Calculated properties

[MACE-MPA-0+D3(BJ) (machine-learned potential)] chalcopyrite AgInTe2: unit-cell volume (16 atoms) = 535.6 Å³
[HSE06] ZnSeO3 (Pnma, orthorhombic): unit-cell volume (20 atoms) = 231.8 Å³